{"compound": "MgO10P2V2", "space_group": "P1, triclinic", "method": "r²SCAN+U", "electron effective mass along a direction 5° from [001] [m0]": 2.2, "electron mass in a direction 19° away from the perpendicular to the b–c plane [m0]": 14, "electron m* at 20° relative to [1−10] [m0]": 36}
{"compound": "CsYVCl6", "space_group": "P312", "method": "r²SCAN+U+rVV10", "in-plane (ab) electron effective mass [m0]": 3.7, "electron effective mass along c [m0]": 13}
{"compound": "LiPbP3O9", "space_group": "P-1", "method": "r2SCAN", "electron effective mass along a direction 11° from [001] [m0]": 0.80, "electron mass in a direction 4° away from the perpendicular to the b–c plane [m0]": 1.1, "electron effective mass at 6° from the b axis [m0]": 7.4}
{"compound": "Rb2KEuCl6", "space_group": "R-3m", "method": "r²SCAN+rVV10", "in-plane (ab) electron effective mass [m0]": 20, "electron effective mass along c [m0]": 16}
{"compound": "C17H13N3O2S", "space_group": "P-1, triclinic", "method": "r²SCAN+rVV10", "m_e* along a [m0]": 1.8, "m_e* at 3° from the (010) plane normal [m0]": 38}
{"compound": "simonite (As3HgS6Tl)", "method": "r2SCAN", "electron mass in a direction 3° away from the perpendicular to the b–c plane [m0]": 0.59, "electron effective mass along a direction 3° from [001] [m0]": 0.67, "electron effective mass m_e* along the b direction [m0]": 1.2}
{"compound": "Cl2F2RbSb", "space_group": "P2/c, monoclinic", "method": "r²SCAN+rVV10", "electron effective mass along c [m0]": 0.66, "electron effective mass m_e* along the b direction [m0]": 1.5, "effective electron mass along a* [m0]": 3.0}
{"compound": "Li4CrO4", "space_group": "Cmcm", "method": "r²SCAN+U", "m_e* along a [m0]": 2.7, "electron effective mass along c [m0]": 3.4, "electron effective mass m_e* along the b direction [m0]": 6.9}
{"compound": "CaN2Sn", "space_group": "Pna2_1, orthorhombic", "method": "r2SCAN", "m_e* along a [m0]": 0.28, "electron effective mass along c [m0]": 0.28, "electron effective mass m_e* along the b direction [m0]": 0.34}
{"compound": "K3FeO2", "space_group": "P41212", "method": "r2SCAN", "in-plane (ab) electron effective mass [m0]": 1.2, "electron effective mass along c [m0]": 6.9}
{"compound": "C12H36Cl2P4W", "space_group": "I-42m, tetragonal", "method": "r²SCAN+rVV10", "in-plane (ab) electron effective mass [m0]": 5.7, "electron effective mass along c [m0]": 4.1}
{"compound": "Ba2Nb2O7", "space_group": "Cmc2_1, orthorhombic", "method": "r2SCAN", "m_e* along a [m0]": 0.75, "electron effective mass along c [m0]": 3.3, "electron effective mass m_e* along the b direction [m0]": 7.2}
{"compound": "Rb2Ac2USe6", "space_group": "C2/m", "method": "r²SCAN+rVV10", "electron effective mass m_e* along the b direction [m0]": 27, "m_e* at 5° from a [m0]": 30}
{"compound": "La4MnSi3O13", "space_group": "P63", "method": "r²SCAN+U", "in-plane (ab) electron effective mass [m0]": 0.80, "electron effective mass along c [m0]": 0.74}
{"compound": "Cl2Cs2I4Ti", "space_group": "C2/m, monoclinic", "method": "r²SCAN+rVV10", "electron effective mass m_e* along the b direction [m0]": 1.1, "m_e* at 16° from a [m0]": 23, "electron effective mass at 16° from c* [m0]": 47}
{"compound": "CuP3Si2", "space_group": "Cc, monoclinic", "method": "r2SCAN", "electron mass in a direction 35° away from the perpendicular to the b–c plane [m0]": 0.18, "electron effective mass m_e* along the b direction [m0]": 0.47, "electron effective mass along a direction 35° from [001] [m0]": 4.8}